First-principles data

| Crystal | Space group | Functional | Remark | Result |
|---|---|---|---|---|
| Ag2HgSiTe2Se2 | C2 | HSE06 + spin-orbit coupling | - | undoped carriers of each sign (600 K) 2.8e+15 per cm³; undoped carriers of each sign (900 K) 1.2e+17 per cm³ |
| tetragonal Bi$_2$Ag$_2$O$_2$SeS | P4mm | r²SCAN + spin-orbit coupling | The undoped crystal's own electrons and holes change the coefficient by 10 μV/K or more up to 10¹⁸ per cm³ at 600 K and up to 10¹⁹ at 900 K, and the second set's often at heavier doping and lower temperature too. Those values, of which some even have their sign reversed, hang on the gap, and on giving electrons and holes the same relaxation time. r2SCAN usually makes a gap too narrow. HSE06 gives these bands a gap of 0.92 eV | undoped carriers of each sign (300 K) 2.8e+14 per cm³; undoped carriers of each sign (600 K) 2.2e+17 per cm³; undoped carriers of each sign (900 K) 3e+18 per cm³ |
| rhombohedral In$_2$CaP$_2$ | R-3m | HSE06 + spin-orbit coupling | - | undoped carriers of each sign (600 K) 4.8e+14 per cm³; undoped carriers of each sign (900 K) 3.9e+16 per cm³ |
| orthorhombic Hf$_3$PN$_6$ | Cmc2$_1$ | HSE06 + spin-orbit coupling | - | undoped carriers of each sign (300 K) 4.2e+21 per cm³; undoped carriers of each sign (600 K) 4.2e+21 per cm³; undoped carriers of each sign (900 K) 4.2e+21 per cm³ |
| orthorhombic HfCuYS$_4$ | Imma | r²SCAN + spin-orbit coupling | The undoped crystal's own electrons and holes change the coefficient by 10 μV/K or more up to 10¹⁹ per cm³ at 600 K and up to 10²⁰ at 900 K, and the second set's often at heavier doping and lower temperature too. Those values, of which some even have their sign reversed, hang on the gap, and on giving electrons and holes the same relaxation time. r2SCAN usually makes a gap too narrow. HSE06 gives these bands a gap of 0.99 eV | undoped carriers of each sign (300 K) 3.9e+16 per cm³; undoped carriers of each sign (600 K) 1.9e+18 per cm³; undoped carriers of each sign (900 K) 1e+19 per cm³ |
| monoclinic ZnSr$_2$PN | P2$_1$/m | r²SCAN + spin-orbit coupling | - | undoped carriers of each sign (600 K) 1.2e+15 per cm³; undoped carriers of each sign (900 K) 1.1e+17 per cm³ |
| monoclinic Pb$_6$Se$_5$ | C2/m | r²SCAN + spin-orbit coupling | The undoped crystal's own electrons and holes change the coefficient by 10 μV/K or more up to 10²⁰ per cm³ at 300 K, up to 10²¹ at 600 K and up to 10²¹ at 900 K, and the second set's often at heavier doping and lower temperature too. Those values, of which some even have their sign reversed, hang on the overlap, and on giving electrons and holes the same relaxation time. r2SCAN can close a real gap. HSE06 gives these bands no gap | undoped carriers of each sign (300 K) 2.2e+20 per cm³; undoped carriers of each sign (600 K) 3e+20 per cm³; undoped carriers of each sign (900 K) 4.2e+20 per cm³ |
| high-pressure orthorhombic FeP$_4$ | - | HSE06 + spin-orbit coupling | - | undoped carriers of each sign (900 K) 2e+15 per cm³ |